Calculations on Ba2NF (R-3m) with r2SCAN yield a single-axis rms displacement u_rms (Ba, 0 K) of 0.041 Å, a single-axis rms displacement u_rms (N, 0 K) of 0.078 Å and a single-axis rms displacement u_rms (F, 0 K) of 0.083 Å.

Calculations on Ca5TeSe4 (I4/m) with r2SCAN+rVV10 yield a single-axis rms displacement u_rms (Ca, 0 K) of 0.052 Å, a single-axis rms displacement u_rms (Te, 0 K) of 0.038 Å and a single-axis rms displacement u_rms (Se, 0 K) of 0.044 Å.

With r2SCAN, we obtain for CuPSe (Pnma) a single-axis rms displacement u_rms (Cu, 0 K) of 0.049 Å, a single-axis rms displacement u_rms (P, 0 K) of 0.050 Å and a single-axis rms displacement u_rms (Se, 0 K) of 0.042 Å.

With r2SCAN, we obtain for CrIn2TeO8 (Cmmm) a single-axis rms displacement u_rms (In, 0 K) of 0.032 Å, a single-axis rms displacement u_rms (Cr, 0 K) of 0.036 Å, a single-axis rms displacement u_rms (Te, 0 K) of 0.027 Å and a single-axis rms displacement u_rms (O, 0 K) of 0.055 Å.

With r2SCAN, we obtain for cuspidine-type Ga2Gd4O9 a single-axis rms displacement u_rms (Gd, 0 K) of 0.032 Å, a single-axis rms displacement u_rms (Ga, 0 K) of 0.036 Å and a single-axis rms displacement u_rms (O, 0 K) of 0.058 Å.

With r2SCAN, we obtain for ZrTiN (Pmmn) a single-axis rms displacement u_rms (Zr, 0 K) of 0.036 Å, a single-axis rms displacement u_rms (Ti, 0 K) of 0.038 Å and a single-axis rms displacement u_rms (N, 0 K) of 0.051 Å.

Calculations on AlZn2AgS4 (I-42m) with r2SCAN yield a single-axis rms displacement u_rms (Ag, 0 K) of 0.051 Å, a single-axis rms displacement u_rms (Zn, 0 K) of 0.049 Å, a single-axis rms displacement u_rms (Al, 0 K) of 0.051 Å and a single-axis rms displacement u_rms (S, 0 K) of 0.051 Å.

Calculations on Hf2Gd2O7 (Fd-3m) with r2SCAN yield a single-axis rms displacement u_rms (Gd, 0 K) of 0.037 Å, a single-axis rms displacement u_rms (Hf, 0 K) of 0.028 Å and a single-axis rms displacement u_rms (O, 0 K) of 0.057 Å.

Calculations on Zr3N4 (Fd-3m) with r2SCAN yield a single-axis rms displacement u_rms (Zr, 0 K) of 0.034 Å and a single-axis rms displacement u_rms (N, 0 K) of 0.053 Å.

Calculations on In8PtO8 (Fm-3m) with r2SCAN yield a single-axis rms displacement u_rms (Pt, 0 K) of 0.028 Å, a single-axis rms displacement u_rms (In, 0 K) of 0.035 Å and a single-axis rms displacement u_rms (O, 0 K) of 0.055 Å.

Calculations on In2Ba2O5 (C2/m) with r2SCAN yield a single-axis rms displacement u_rms (Ba, 0 K) of 0.039 Å, a single-axis rms displacement u_rms (In, 0 K) of 0.034 Å and a single-axis rms displacement u_rms (O, 0 K) of 0.063 Å.

Calculations on PdBaSi (P213) with r2SCAN yield a single-axis rms displacement u_rms (Ba, 0 K) of 0.040 Å, a single-axis rms displacement u_rms (Pd, 0 K) of 0.040 Å and a single-axis rms displacement u_rms (Si, 0 K) of 0.053 Å.

Calculations on BeZn3S4 (P-43m) with r2SCAN yield a single-axis rms displacement u_rms (Zn, 0 K) of 0.046 Å, a single-axis rms displacement u_rms (Be, 0 K) of 0.069 Å and a single-axis rms displacement u_rms (S, 0 K) of 0.048 Å.

With r2SCAN+rVV10, we obtain for Mg4Se3S (Pmn21) a single-axis rms displacement u_rms (Mg, 0 K) of 0.061 Å, a single-axis rms displacement u_rms (Se, 0 K) of 0.047 Å and a single-axis rms displacement u_rms (S, 0 K) of 0.055 Å.

Calculations on double perovskite NbDySr2O6 with r2SCAN yield a single-axis rms displacement u_rms (Sr, 0 K) of 0.042 Å, a single-axis rms displacement u_rms (Dy, 0 K) of 0.030 Å, a single-axis rms displacement u_rms (Nb, 0 K) of 0.031 Å and a single-axis rms displacement u_rms (O, 0 K) of 0.060 Å.

With r2SCAN, we obtain for BaMn2Sn2 (I4/mmm) a single-axis rms displacement u_rms (Ba, 0 K) of 0.040 Å, a single-axis rms displacement u_rms (Mn, 0 K) of 0.050 Å and a single-axis rms displacement u_rms (Sn, 0 K) of 0.040 Å.

Calculations on ZrHg3S2Cl6 (P21/c) with r2SCAN+rVV10 yield a single-axis rms displacement u_rms (Hg, 0 K) of 0.044 Å, a single-axis rms displacement u_rms (Zr, 0 K) of 0.042 Å, a single-axis rms displacement u_rms (S, 0 K) of 0.053 Å and a single-axis rms displacement u_rms (Cl, 0 K) of 0.066 Å.

Calculations on Rb2Cd(CO3)2 (R-3m) with r2SCAN yield a single-axis rms displacement u_rms (Rb, 0 K) of 0.050 Å, a single-axis rms displacement u_rms (Cd, 0 K) of 0.041 Å, a single-axis rms displacement u_rms (C, 0 K) of 0.055 Å and a single-axis rms displacement u_rms (O, 0 K) of 0.069 Å.

With r2SCAN, we obtain for α-Ti (P63/mmc) a single-axis rms displacement u_rms (Ti, 0 K) of 0.046 Å.

With r2SCAN, we obtain for Al2Sr3O6 (I4/mmm) a single-axis rms displacement u_rms (Sr, 0 K) of 0.037 Å, a single-axis rms displacement u_rms (Al, 0 K) of 0.042 Å and a single-axis rms displacement u_rms (O, 0 K) of 0.056 Å.

Calculations on Ta2SrO6 (C2/m) with r2SCAN yield a single-axis rms displacement u_rms (Sr, 0 K) of 0.042 Å, a single-axis rms displacement u_rms (Ta, 0 K) of 0.028 Å and a single-axis rms displacement u_rms (O, 0 K) of 0.057 Å.

Calculations on U3MnK2O11 (R-3c) with r2SCAN+U yield a single-axis rms displacement u_rms (K, 0 K) of 0.059 Å, a single-axis rms displacement u_rms (Mn, 0 K) of 0.046 Å, a single-axis rms displacement u_rms (U, 0 K) of 0.026 Å and a single-axis rms displacement u_rms (O, 0 K) of 0.061 Å.

Calculations on Ca3SrSi2 (Pmc21) with r2SCAN yield a single-axis rms displacement u_rms (Sr, 0 K) of 0.047 Å, a single-axis rms displacement u_rms (Ca, 0 K) of 0.057 Å and a single-axis rms displacement u_rms (Si, 0 K) of 0.058 Å.

With r2SCAN+rVV10, we obtain for Ca3AsP (P21/c) a single-axis rms displacement u_rms (Ca, 0 K) of 0.054 Å, a single-axis rms displacement u_rms (As, 0 K) of 0.045 Å and a single-axis rms displacement u_rms (P, 0 K) of 0.054 Å.